compound & space group & case & theory & remark & result \\
\hline
Fe2Se3S & Pm & (001) surface, ending in Se over Fe and Se & r2SCAN & - & WF 4.99 eV \\
BiInO$_4$ & P2/c, no. 13 & - & HSE06+SOC & - & n$_i$ at 900 K 1.1e+17 per cm³ \\
LaScSe$_2$ & P4/mmm, no. 123 & - & MS-B86bl & - & formation energy per atom -1.66 eV atom⁻¹ \\
CoLa3O6S3W & No. 176 & Va_S defect, in the growth that favours it most & r²SCAN with HSE06 band edges & further charges may be stable & formation energy with the Fermi level at midgap 0.47 eV \\
a-B-Al-Si-Ca-O (cation ratio B:Al:Si:Ca = 51:21:16:12) & - & - & r2SCAN & a learned potential made the glass & static relative permittivity 5.392 \\
GaSiTe3 & P-31m & - & r²SCAN+SOC & The undoped crystal's own electrons and holes change the coefficient by 10 μV/K or more up to 10¹⁸ per cm³ at 300 K, up to 10¹⁹ at 600 K and up to 10²⁰ at 900 K, and the second set's often at heavier doping and lower temperature too. Those values, of which some even have their sign reversed, hang on the gap, and on giving electrons and holes the same relaxation time. r2SCAN usually makes a gap too narrow. HSE06 gives these bands a gap of 0.42 eV & Seebeck coefficient S (undoped, DOS scattering, 300 K) 201 μV/K; Seebeck coefficient S (undoped, DOS scattering, 600 K) 31 μV/K; Seebeck coefficient S (undoped, DOS scattering, 900 K) -58 μV/K \\
Hg$_2$CdTe$_2$S & Cmc2$_1$, no. 36 & 300 K & r²SCAN+rVV10 & - & κ$_{ph}$ ∥ a 0.39 W m⁻¹ K⁻¹; b-axis lattice thermal conductivity 0.40 W m⁻¹ K⁻¹; κ$_{ph}$ ∥ c 0.50 W m⁻¹ K⁻¹ \\
Y$_3$Zn$_2$ & P4/mbm, no. 127 & - & r2SCAN & - & interband contribution to ε$_2$ at 0.5 eV 117; interband contribution to ε$_2$ at 0.75 eV 54; interband contribution to ε$_2$ at 1 eV 41; interband contribution to ε$_2$ at 1.25 eV 26; interband contribution to ε$_2$ at 1.5 eV 18; interband contribution to ε$_2$ at 2 eV 9.5 \\
ZnTe & P6422 & +2.4% biaxial strain in the (11-20) plane & r2SCAN & - & lowest zone-center optical phonon frequency (negative if imaginary) 51.51 cm-1 \\
BaSrCuO$_2$Se & I4/mmm, no. 139 & biaxially strained by +1% in the (001) plane & HSE06 & - & theoretical electronic band gap 0.00 eV \\
FrAl(NH$_2$)$_4$ & P4/n, no. 85 & - & r²SCAN+rVV10 & - & formation energy per atom -0.59 eV atom⁻¹ \\
Fe4Pd5Au & P4/mmm & - & r2SCAN & - & N(E$_F$) including spin-orbit coupling 0.65 per eV per atom \\
ordered ZrSe$_{0.25}$S$_{1.75}$ & P3m1, no. 156 & - & r2SCAN & - & volume 24.4 Å^3/atom \\
BS & P6$_3$/mmc, no. 194 & - & optB86b-vdW & - & net spin moment 0.00 μB/atom \\
Li$_6$YLuP$_4$ & C2/m, no. 12 & - & PBEsol & - & formation energy per atom -1.03 eV atom⁻¹ \\
HfTi$_2$SnC & P4/mmm, no. 123 & 119Sn Mössbauer spectrum & r2SCAN & - & isomer shift at Sn nuclei (CaSnO$_3$ or SnO$_2$ standard) 1.50 mm/s; quadrupole splitting ΔE$_Q$ of Sn -0.46 mm/s; Sn-site V$_{zz}$ 5.51 ×10²¹ V/m²; asymmetry parameter of the electric field gradient at Sn 0.11 \\
WRh$_2$ & I4/mmm, no. 139 & - & r2SCAN & - & θ$_D$ from elastic constants 413.7 K \\
CuAs$_2$Se & P3m1, no. 156 & - & r²SCAN+rVV10 & - & real permittivity ε′ at 633 nm 6.7; imaginary part of the dielectric constant at a wavelength of 633 nm 11 \\
Tl2GdP2S7 & C2/m & - & r²SCAN+rVV10 & - & net spin moment 0.58 μB/atom \\
HfPdRuCu & P4/mmm & 1 + 1 superlattice & r2SCAN & - & volume 14.9 Å^3/atom \\
Y$_3$CuIn$_3$Ge$_2$ & P-62m, no. 189 & - & r2SCAN & - & DOS at E$_F$ 0.41 per eV per atom \\
CaSnP$_4$O$_{12}$ & C2/c, no. 15 & - & r2SCAN & - & theoretical direct band gap 4.69 eV; theoretical SOC-corrected band gap 4.52 eV \\
Rb3CuSi4 & Pmmn & - & r2SCAN & - & volume 30.8 Å^3/atom \\
MgSc$_4$Ag & P4/mmm, no. 123 & - & HSE12 & - & theoretical electronic band gap 0.00 eV \\